Simulation summary

- tetragonal Ag1 Br2 Na1 (space group P4/mmm): PET-OMAD-S (machine-learned potential) mixing enthalpy with respect to Fm-3m AgBr and Fm-3m NaBr 6.041 meV per atom